{"compound": "SrZrO3", "space_group": "C2/c", "method": "GGA-PBEsol", "unit cell volume [Å³]": 611.4, "number of formula units Z": 8}
{"compound": "LaHCl2", "space_group": "R3m", "method": "rVV10", "unit cell volume (hexagonal axes, Z = 3) [Å³]": 273.0}
{"compound": "CoZrI4Br2", "space_group": "C2/m, #12", "method": "r2SCAN+U", "unit cell volume (32 atoms) [Å³]": 1307}
{"compound": "Pt2ZrSn", "space_group": "P63/mmc", "method": "r²SCAN", "unit cell volume [Å³]": 150.2, "number of atoms in the cell": 8}
{"compound": "Sc2AlBi3", "space_group": "P-6m2", "method": "GGA-PBEsol", "unit cell volume (Z = 1) [Å³]": 159.5, "volume per atom [Å³]": 26.58}
{"compound": "ScNbN2", "space_group": "P63/mmc, #194", "method": "r2SCAN+rVV10", "unit cell volume (Z = 2) [Å³]": 85.92, "volume per atom [Å³]": 10.74}
{"compound": "C24H20N2O12", "space_group": "P-1, #2", "method": "r2SCAN+rVV10", "unit cell volume [Å³]": 531.3, "number of atoms in the cell": 58}
{"compound": "SrAuAg", "space_group": "P-6m2, #187", "method": "GGA-PBEsol", "unit cell volume [Å³]": 74.55, "number of formula units Z": 1}